1. Au3Ge (Pmmn): DFT (LDA) unit cell volume 136.3 Å³, number of atoms in the cell 8
2. Au3SnSb2 (Fmmm): r²SCAN+SOC unit cell volume 553.0 Å³, number of atoms in the cell 24, volume per atom 23.04 Å³